Ca1 Ga1 Si1 Sr1 in Amm2, No. 38; LDA; DOS near E_F (about ±0.4 eV) 0.436 states/eV per atom
Sr5Ti5O13 in P-1; r2SCAN+U shifted to the HSE06 gap; RI (long-wavelength limit) 2.56; optical dielectric constant 6.55; refractive index n (λ = 589 nm) 2.37; Δn (long-wavelength limit) 0.476; birefringence at 589 nm 0.351; photon energy at which the direct absorption coefficient reaches 1 μm⁻¹ 1.00 eV
1T-HfSe2 in P-3m1, No. 164; HSE06 + spin-orbit coupling; undoped thermopower at 600 K with ∇T along a -76 μV/K; undoped thermopower at 900 K with ∇T along a -109 μV/K; intrinsic Seebeck coefficient along the c axis at 600 K 571 μV/K; intrinsic Seebeck coefficient along the c axis at 900 K 483 μV/K
ordered W0.5Mo0.5Ge2 in P4/mmm, No. 123; r2SCAN; Bader partial charge averaged over W sites 0.37 e; Bader partial charge averaged over Mo sites 0.37 e; Bader partial charge averaged over Ge sites -0.18 e
Cr3 Mn5 O16 in Cm, No. 8; r2SCAN+U; elastic stiffness constant C44 76.0 GPa; elastic stiffness constant C55 77.0 GPa; elastic stiffness constant C66 103 GPa; elastic stiffness constant C15 -1.4 GPa; elastic stiffness constant C25 0.4 GPa; elastic stiffness constant C35 2.5 GPa
Ge3 O4 in P42/mbc, No. 135; r2SCAN; bulk modulus 88 GPa
Fe1 Re2 Sn3 in Cmmm, No. 65; SevenNet-0 (machine-learned potential); bulk modulus 122 GPa
Cs1 In1 O7 P2 in P21/c, No. 14; r2SCAN; optical dielectric constant 2.62; ionic contribution to the dielectric constant 3.92; refractive index (RI) 1.62; birefringence 0.005; reflectivity below the band gap 0.056; electronic part of the polarisability (α_el) 14.2 Å³ per formula unit
fergusonite CeNbO4; r2SCAN+U; hole effective density of states (Nv) at 300 K 7.5e+20 cm⁻³; energy separation to the next valence band of the same spin 0.00 eV; energy distance to the opposite-spin VBM 2.91 eV
YAlTeO6 in P312; G₀W₀@r2SCAN (with r2SCAN's spin-orbit coupling added); smallest direct bandgap in single-shot GW (G₀W₀) with spin–orbit effects 6.75 eV; lowest direct bandgap relative to the fundamental bandgap (one-shot GW with spin-orbit interaction) 0.29 eV
CaAg2Ga3 in P6/mmm; r2SCAN; interband imaginary permittivity ε″ at 3 eV 13; interband imaginary permittivity ε″ at 5 eV 4.7
a-O63.64Zr18.18Al18.18, Na_i center, ⟨…⟩ over sites; r2SCAN (remark: the same calculation in HSE06 failed its lab check; a learned potential made the glass); donor level (+1/0) above E_v 3.63 eV
Ag$_2$Al$_2$Se$_3$S in C2, silver-site cerium, at the allowed chemical potentials that minimize its formation energy; r2SCAN with HSE06 band edges; formation energy ΔE_f with the Fermi level at the center of the bandgap 2.32 eV
η-AuSn4 in Ccce, No. 68, +1.6% isotropic strain within the (001) plane; optB88-vdW; DOS near E_F (about ±0.2 eV) 0.524 states/eV per atom; strain energy 3.080 meV per atom; average of the two in-plane principal stresses (tension taken as positive) 0.956 GPa
Co1 Eu1 O7 P2 in P-1, No. 2; r2SCAN+U; atomic volume 11.8 Å³ per atom
La1 Mg1 N1 Y2 in P4/mmm, No. 123; r2SCAN; shear modulus G 45.2 GPa; elastic modulus (E) 111 GPa; ν 0.23; density 4.76 g cm⁻³; modulus of hydrostatic compression 68.3 GPa; universal anisotropy 0.15